6H-silicon carbide in P6_3mc, initial space group P63mc / GGA-PBEsol / softest optical mode frequency at q = 0 (negative if unstable) 139.7 cm-1 / 300 K lattice thermal conductivity (LTC) transverse to the c axis 411.8 W m⁻¹ K⁻¹; vs observed: thermal conductivity 490 W/(m K) (6H, single crystal, in the basal plane, 300 K, high purity)
LiZnF3 in Pm-3m / GGA-PBEsol / softest optical mode frequency at q = 0 (negative if unstable) -231.6 cm-1
zinc-blende aluminum arsenide, uniaxial [001] strain of +0.8% / PBE+D3 / softest optical mode frequency at q = 0 (negative if unstable) 349.7 cm-1
ordered Ta0.5Nb0.5Mo in Cmm2 / r²SCAN / softest optical mode frequency at q = 0 (negative if unstable) 97.70 cm-1
ordered Sc0.5Al0.5N in P3m1 / GGA-PBEsol / softest optical mode frequency at q = 0 (negative if unstable) 208.8 cm-1 / orientation-averaged phonon thermal conductivity at 300 K 68.65 W m⁻¹ K⁻¹ / 300 K lattice thermal conductivity (LTC) transverse to the c axis 73.48 W m⁻¹ K⁻¹ / lattice thermal conductivity in the c direction at 300 K 58.99 W m⁻¹ K⁻¹ / isotopically pure lattice thermal conductivity κ_pure at 300 K, averaged over x, y and z 68.68 W m⁻¹ K⁻¹
ordered CdS0.5Te0.5 in R-3m / GGA-PBEsol / softest optical mode frequency at q = 0 (negative if unstable) 61.26 cm-1
Ru2RhNi in P3m1 / MACE-MPA-0 (machine-learned potential) / softest optical mode frequency at q = 0 (negative if unstable) 110.5 cm-1
AuAg2Sn in P3m1 / GGA-PBEsol / softest optical mode frequency at q = 0 (negative if unstable) 39.31 cm-1